First-principles data

Mn2Pd intermetallic [No. 139]
functional: r2SCAN
conventional cell volume: 89.28 Å³
number of atoms in the cell: 6

InGaAlBN4 [No. 82]
functional: r2SCAN
conventional cell volume: 166.6 Å³
number of formula units Z: 2

lithium metaniobate [No. 221]
functional: SevenNet-l3i5 (machine-learned potential)
conventional cell volume (5 atoms): 63.39 Å³

CuPt-ordered Ga2PAs [R3m]
functional: PET-OMat-S (machine-learned potential)
conventional cell volume (hexagonal axes): 267.6 Å³
number of formula units Z: 3

TlPaO4 (thallium protactinium oxide) [No. 166]
functional: PBEsol
conventional cell volume (hexagonal axes, Z = 3): 237.1 Å³

GeBr [No. 164]
functional: r2SCAN+rVV10
conventional cell volume (4 atoms): 119.2 Å³

cadmium diarsenide [No. 98]
functional: LDA
conventional cell volume: 284.1 Å³
number of formula units Z: 4

B4N3P [No. 187]
functional: GFN1-xTB (tight binding)
remark: doubtful: it relaxed to a cell whose proportions differ from the given one's by over 8%
conventional cell volume: 83.99 Å³
number of atoms in the cell: 8